Calculated properties

CoNi3Ge4 [Pm]
functional: PET-OMat-S (machine-learned potential)
volume of the unit cell: 108.2 Å³
number of formula units Z: 1

silicon diselenide [I-42d]
functional: r²SCAN
volume of the unit cell (Z = 4): 317.1 Å³

SrPdIn2 [Cmcm]
functional: r²SCAN
volume of the unit cell: 395.4 Å³
number of atoms in the cell: 16

NH₄At [P-43m]
functional: rVV10
volume of the unit cell (Z = 1): 84.90 Å³
volume per atom: 14.15 Å³

KRb₃Tl₂I₆ [C2]
functional: SOGGA
volume of the unit cell: 1069 Å³
number of formula units Z: 2

scandium(III) selenide [R-3c]
functional: PET-OMAD-S (machine-learned potential)
volume of the unit cell (hexagonal axes): 706.9 Å³
number of formula units Z: 6
volume per atom: 23.56 Å³

HgTlAs3O6 [R3]
functional: r²SCAN
volume of the unit cell (hexagonal axes, Z = 3): 645.4 Å³

LiSc₃Pt₄ [Im-3m]
functional: r2SCAN+rVV10
volume of the unit cell: 264.3 Å³
number of atoms in the cell: 16

CTeO5 [C2/c]
functional: r2SCAN+rVV10
volume of the unit cell: 354.5 Å³
number of formula units Z: 4

Mg(VO)₂(PO₄)₂ [C2]
functional: r2SCAN+U
volume of the unit cell: 370.2 Å³
number of atoms in the cell: 30
volume per atom: 12.34 Å³

La₂Fe₂Al₂C [C2/m]
functional: GGA-PBEsol
volume of the unit cell (14 atoms): 253.8 Å³
volume per atom: 18.13 Å³

VSi [Fm-3m]
functional: RPBE
volume of the unit cell (8 atoms): 119.2 Å³